DFT results

cubic RhAgCdH₆ (F4̄3m) was studied in DFT-PBEsol, where its unit cell volume (Z = 4) equals 312.2 Å³ and its volume per atom equals 8.671 Å³.
Within optPBE-vdW, MgIrCuZn (Pmmm) is found to have a unit cell volume (4 atoms) of 57.48 Å³ and a volume per atom of 14.37 Å³.
Within SevenNet-l3i5 (machine-learned potential), YP (Fm-3m) is found to have a unit cell volume (Z = 4) of 183.0 Å³ and a volume per atom of 22.88 Å³.
trigonal AgCsSeBr₆ (P312) was studied in r2SCAN+rVV10, where its unit cell volume (Z = 1) equals 341.5 Å³.
Within r2SCAN+rVV10, monoclinic Tl₂Cs₃Te₄ (C2/c) is found to have a unit cell volume (Z = 4) of 1707 Å³.
Within DFT-r2SCAN, La3Ge (I4/mmm) is found to have a unit cell volume (8 atoms) of 234.3 Å³.
tetragonal Bi₂Sr₄S (I4/mmm) was studied in DFT (LDA), where its unit cell volume equals 497.9 Å³, its number of atoms in the cell equals 14 and its volume per atom equals 35.56 Å³.
tetragonal AlLa₃O (P4/mmm) was studied in DFT (LDA), where its unit cell volume equals 116.2 Å³, its number of formula units Z equals 1 and its volume per atom equals 23.25 Å³.
Within DFT-PBEsol, cubic W₃V (Fm3̄m) is found to have a unit cell volume of 240.3 Å³, a number of atoms in the cell of 16 and a volume per atom of 15.02 Å³.
Within PET-OMat-S (machine-learned potential), tetragonal TlAgI₂ (I4/mcm) is found to have a unit cell volume of 570.0 Å³ and a number of atoms in the cell of 16.
Within DFT-r2SCAN, cubic Ni₂Y (Fd3̄m) is found to have a unit cell volume (24 atoms) of 361.2 Å³.
tetragonal TaO (P4/nmm) was studied in DFT-r2SCAN, where its unit cell volume equals 45.94 Å³ and its number of formula units Z equals 2.
rhombohedral HgCd₄S₃Te₂ (R3m) was studied in DFT-r2SCAN, where its unit cell volume (hexagonal axes) equals 876.0 Å³ and its number of formula units Z equals 3.
Within DFT-r2SCAN, Ga2GeO5 (Pnnm) is found to have a unit cell volume of 393.0 Å³ and a number of formula units Z of 4.
monoclinic FeVBaO₄ (Cm) was studied in PBE+U, where its unit cell volume equals 920.6 Å³ and its number of formula units Z equals 8.
Within MACE-MPA-0 (machine-learned potential), CeAsP (P4/nmm) is found to have a unit cell volume (Z = 2) of 129.3 Å³.